First-principles data

| crystal | space group | method | result |
|---|---|---|---|
| Ge6Si6PoS23 | P1 | r2SCANh | unit cell volume 859.7 Å³; number of atoms in the cell 36 |
| ScInZr$_2$C$_4$ | Cmmm | DFT-r2SCAN | unit cell volume (Z = 2) 211.0 Å³; volume per atom 13.19 Å³ |
| RbNaIn$_2$Te$_4$ | P4/mcc | r2SCAN+rVV10 | unit cell volume 531.4 Å³; number of formula units Z 2 |
| Rb$_6$Cu$_3$MnTa$_2$Se$_4$S$_8$ | Fddd | DFT-r2SCAN | unit cell volume 5551 Å³; number of atoms in the cell 192; volume per atom 28.91 Å³ |
| Ba$_2$TiNbO$_6$ | P4/mmm | DFT (LDA) | volume of the conventional unit cell 129.0 Å³; number of atoms in the cell 10; volume per atom 12.90 Å³ |
| SrGa$_2$Te$_4$ | Cccm | DFT-r2SCAN | volume of the conventional unit cell (28 atoms) 946.7 Å³; volume per atom 33.81 Å³ |
| CdCo2F6 | Immm | r2SCAN+rVV10 | unit cell volume 198.2 Å³; number of formula units Z 2 |
| Cs$_2$KCd$_3$P$_3$ | P6$_3$/mcm | DFT-r2SCAN | unit cell volume (18 atoms) 566.3 Å³; volume per atom 31.46 Å³ |